Calculated properties

SiO2 [No. 12]
functional: GGA-PBEsol
shear modulus (VRH average): 147.5 GPa
E_VRH: 366.8 GPa
Poisson's ratio (Voigt–Reuss–Hill average): 0.243
polycrystalline longitudinal sound velocity: 10.43 km s⁻¹
transverse wave speed c_T in a polycrystalline solid: 6.076 km s⁻¹
Debye temperature Θ_D from the average sound velocity: 990.2 K
measured: SiO2 (amorphous): Young's modulus = 73 GPa (bulk); SiO2 (amorphous, vitreous): shear modulus = 31 GPa (298 K), Poisson's ratio = 0.17 (298 K); SiO2 (hexagonal): Debye temperature = 602 K (from elastic constants); SiO2 (quartz, P3121): longitudinal speed of sound = 5736 m/s, or 5.736 km/s; SiO2 (α-quartz, P3121): transverse speed of sound = 3.94 km/s

Cu6PbWTe8 (copper lead tungsten telluride) [No. 216]
functional: PET-OMAD-S (machine-learned potential)
shear modulus (VRH average): 13.63 GPa
E_VRH: 36.62 GPa
C11: 50.40 GPa
C12: 33.08 GPa
C44: 18.48 GPa
Poisson's ratio (Voigt–Reuss–Hill average): 0.343

Mg-Pd-Zn compound Mg4PdZn2 [No. 166]
functional: MACE-MPA-0 (machine-learned potential)
shear modulus (VRH average): 26.47 GPa
E_VRH: 67.50 GPa
C11: 92.78 GPa
C12: 41.77 GPa
C13: 21.36 GPa
C33: 96.45 GPa

Sr2AuP (strontium gold phosphide) [No. 225]
functional: PET-OMat-S (machine-learned potential)
shear modulus (VRH average): 22.58 GPa
E_VRH: 57.71 GPa
C11: 95.57 GPa
C12: 17.15 GPa
C44: 15.34 GPa
Poisson's ratio (Voigt–Reuss–Hill average): 0.278

Li2MgSiTe4 [No. 82]
functional: GGA-PBEsol
shear modulus (VRH average): 9.36 GPa
E_VRH: 25.19 GPa
C11: 36.35 GPa
C12: 20.40 GPa
C13: 24.58 GPa

Mg2Hg2Se3Te [No. 160]
functional: PET-OMat-S (machine-learned potential)
shear modulus (VRH average): 14.77 GPa
E_VRH: 39.49 GPa
Poisson's ratio (Voigt–Reuss–Hill average): 0.337
polycrystalline longitudinal sound velocity: 3.279 km s⁻¹
transverse wave speed c_T in a polycrystalline solid: 1.628 km s⁻¹
Debye temperature Θ_D from the average sound velocity: 174.4 K

Al3BN2P2 [P-4m2]
functional: PET-OMat-S+D3(BJ) (machine-learned potential)
shear modulus (VRH average): 81.67 GPa
E_VRH: 206.1 GPa
C11: 251.5 GPa
C12: 64.11 GPa
C13: 112.9 GPa
C33: 215.3 GPa

Fe-Rh-Al compound FeRhAl2 [No. 123]
functional: MACE-MPA-0 (machine-learned potential)
shear modulus (VRH average): 117.9 GPa
E_VRH: 294.4 GPa
C11: 318.1 GPa
C12: 126.7 GPa
C13: 127.9 GPa
C33: 353.8 GPa

CaIn2Se4 (calcium indium selenide) [No. 111]
functional: PET-OMat-S (machine-learned potential)
shear modulus (VRH average): 5.32 GPa
E_VRH: 14.89 GPa
C11: 34.14 GPa
C12: 29.52 GPa
C13: 16.61 GPa
C33: 32.37 GPa

Mg-Ta-Ir-Zn compound MgTaIrZn [No. 216]
functional: MACE-MPA-0 (machine-learned potential)
shear modulus (VRH average): 51.41 GPa
E_VRH: 138.8 GPa
C11: 181.6 GPa
C12: 139.9 GPa
C44: 92.58 GPa
Poisson's ratio (Voigt–Reuss–Hill average): 0.350

Ba2Zn4Si3GeO14 [No. 6]
functional: MACE-MPA-0 (machine-learned potential)
shear modulus (VRH average): 29.24 GPa
E_VRH: 78.88 GPa
highest phonon frequency at q = 0 for the cell used in the calculation: 958.7 cm⁻¹
excess enthalpy over a mechanical mixture of Cmcm BaZn2Si2O7 and Cmcm BaZn2Ge2O7: 1.007 meV per atom
Poisson's ratio (Voigt–Reuss–Hill average): 0.349
polycrystalline longitudinal sound velocity: 5.437 km s⁻¹

Zr-Fe-Ni compound Zr2Fe3Ni [No. 166]
functional: SevenNet-l3i5 (machine-learned potential)
remark: not the ground state
shear modulus (VRH average): 59.83 GPa
E_VRH: 156.2 GPa
C11: 224.0 GPa
C12: 99.68 GPa
C13: 85.11 GPa
C33: 217.6 GPa

CdGa2HfO6 (cadmium gallium hafnium oxide) [No. 164]
functional: SevenNet-l3i5+D3(BJ) (machine-learned potential)
shear modulus (VRH average): 53.47 GPa
E_VRH: 144.8 GPa
C11: 213.3 GPa
C12: 113.0 GPa
C13: 148.6 GPa
C33: 269.4 GPa

Nb-Co-Al compound NbCo3Al2 [No. 123]
functional: MACE-MPA-0 (machine-learned potential)
shear modulus (VRH average): 93.06 GPa
E_VRH: 239.8 GPa
C11: 290.4 GPa
C12: 120.0 GPa
C13: 144.6 GPa
C33: 303.4 GPa

Sc4TiMnPt6 [P-3m1]
functional: PET-OMat-S (machine-learned potential)
shear modulus (VRH average): 71.12 GPa
E_VRH: 182.5 GPa
C11: 267.3 GPa
C12: 71.90 GPa
C13: 75.78 GPa
C33: 278.6 GPa

Ru-Rh-Al compound Ru3Rh3Al2 [No. 47]
functional: MACE-MPA-0 (machine-learned potential)
shear modulus (VRH average): 64.89 GPa
E_VRH: 176.7 GPa
Poisson's ratio (Voigt–Reuss–Hill average): 0.362
polycrystalline longitudinal sound velocity: 5.528 km s⁻¹
transverse wave speed c_T in a polycrystalline solid: 2.573 km s⁻¹
Debye temperature Θ_D from the average sound velocity: 357.1 K

Pt-Pd-Tl compound PtPd2Tl [No. 123]
functional: PET-OMat-S (machine-learned potential)
shear modulus (VRH average): 36.49 GPa
E_VRH: 101.0 GPa
C11: 173.6 GPa
C12: 128.9 GPa
C13: 132.1 GPa
C33: 171.1 GPa

Al2ZrTi [P4mm]
functional: PET-OMAD-S (machine-learned potential)
shear modulus (VRH average): 30.26 GPa
E_VRH: 82.31 GPa
C11: 129.7 GPa
C12: 68.07 GPa
C13: 92.38 GPa
C33: 121.4 GPa

RbNa2Sc3Se6 (rubidium sodium scandium selenide) [No. 8]
functional: GGA-PBEsol
shear modulus (VRH average): 22.94 GPa
E_VRH: 58.62 GPa
Poisson's ratio (Voigt–Reuss–Hill average): 0.278
polycrystalline longitudinal sound velocity: 4.212 km s⁻¹
transverse wave speed c_T in a polycrystalline solid: 2.337 km s⁻¹

W-Ni compound WNi8 [No. 139]
functional: PET-OMat-S (machine-learned potential)
shear modulus (VRH average): 92.80 GPa
E_VRH: 243.3 GPa
C11: 367.6 GPa
C12: 96.38 GPa
C13: 177.3 GPa
C33: 289.5 GPa

Mg4InGaBi2N8 [No. 6]
functional: MACE-MPA-0 (machine-learned potential)
shear modulus (VRH average): 46.72 GPa
E_VRH: 122.4 GPa
Poisson's ratio (Voigt–Reuss–Hill average): 0.310
polycrystalline longitudinal sound velocity: 5.450 km s⁻¹
transverse wave speed c_T in a polycrystalline solid: 2.859 km s⁻¹
Debye temperature Θ_D from the average sound velocity: 388.3 K

LuOI [No. 129], on the lattice of NpOI
functional: r²SCAN+D3(BJ)
shear modulus (VRH average): 18.85 GPa
E_VRH: 43.21 GPa
C11: 93.06 GPa
C12: -0.10 GPa
C13: 4.94 GPa

In5GaAs2P4 [No. 5]
functional: PET-OMAD-S (machine-learned potential)
shear modulus (VRH average): 30.44 GPa
E_VRH: 78.54 GPa
Poisson's ratio (Voigt–Reuss–Hill average): 0.290
empirical-model Hv: 4.596 GPa
polycrystalline longitudinal sound velocity: 4.534 km s⁻¹
transverse wave speed c_T in a polycrystalline solid: 2.465 km s⁻¹

Pt2NiPdO8 [P-1]
functional: rVV10
shear modulus (VRH average): 49.29 GPa
E_VRH: 123.3 GPa
Poisson's ratio (Voigt–Reuss–Hill average): 0.251

Sc2TiSnO7 (scandium titanium tin oxide) [No. 8]
functional: GGA-PBEsol
shear modulus (VRH average): 43.28 GPa
E_VRH: 116.7 GPa
Poisson's ratio (Voigt–Reuss–Hill average): 0.349
polycrystalline longitudinal sound velocity: 6.763 km s⁻¹
transverse wave speed c_T in a polycrystalline solid: 3.261 km s⁻¹

SrPbO3 (strontium lead oxide) [No. 12]
functional: SevenNet-l3i5+D3(BJ) (machine-learned potential)
shear modulus (VRH average): 21.81 GPa
E_VRH: 60.51 GPa
highest phonon frequency at q = 0 for the cell used in the calculation: 553.9 cm⁻¹
Poisson's ratio (Voigt–Reuss–Hill average): 0.387
polycrystalline longitudinal sound velocity: 4.177 km s⁻¹
transverse wave speed c_T in a polycrystalline solid: 1.791 km s⁻¹

wurtz-stannite Ag2CdSiS4
functional: PET-OMAD-S+D3(BJ) (machine-learned potential)
shear modulus (VRH average): 16.21 GPa
E_VRH: 45.05 GPa
Poisson's ratio (Voigt–Reuss–Hill average): 0.390
polycrystalline longitudinal sound velocity: 4.302 km s⁻¹
transverse wave speed c_T in a polycrystalline solid: 1.830 km s⁻¹
Debye temperature Θ_D from the average sound velocity: 224.0 K

Cl [No. 14]
functional: SevenNet-l3i5+D3(BJ) (machine-learned potential)
remark: doubtful: it relaxed to a cell whose proportions differ from the given one's by over 8%
shear modulus (VRH average): 2.90 GPa
E_VRH: 7.51 GPa
Poisson's ratio (Voigt–Reuss–Hill average): 0.297

Rb2NaInBr4 [P2/m]
functional: MACE-MPA-0 (machine-learned potential)
shear modulus (VRH average): 6.42 GPa
E_VRH: 16.85 GPa
Poisson's ratio (Voigt–Reuss–Hill average): 0.313
polycrystalline longitudinal sound velocity: 2.628 km s⁻¹
transverse wave speed c_T in a polycrystalline solid: 1.371 km s⁻¹
Debye temperature Θ_D from the average sound velocity: 135.6 K

Ca4Zn4Si3Ge [No. 44]
functional: PET-OMat-S (machine-learned potential)
shear modulus (VRH average): 34.53 GPa
E_VRH: 82.33 GPa
highest phonon frequency at q = 0 for the cell used in the calculation: 312.1 cm⁻¹
excess enthalpy over a mechanical mixture of P63/mmc CaZnSi and P63/mmc CaZnGe: 0.610 meV per atom
Poisson's ratio (Voigt–Reuss–Hill average): 0.192
polycrystalline longitudinal sound velocity: 4.912 km s⁻¹

W-Pd-Ag compound WPd2Ag [No. 123]
functional: EAM (force field)
shear modulus (VRH average): 32.98 GPa
E_VRH: 91.09 GPa
C11: 204.4 GPa
C12: 74.34 GPa
C13: 109.3 GPa
C33: 153.2 GPa

MgCd2Zn2O5 [Imm2]
functional: MACE-MPA-0+D3(BJ) (machine-learned potential)
shear modulus (VRH average): 26.56 GPa
E_VRH: 73.92 GPa
Poisson's ratio (Voigt–Reuss–Hill average): 0.392
polycrystalline longitudinal sound velocity: 5.176 km s⁻¹
transverse wave speed c_T in a polycrystalline solid: 2.184 km s⁻¹
Debye temperature Θ_D from the average sound velocity: 307.1 K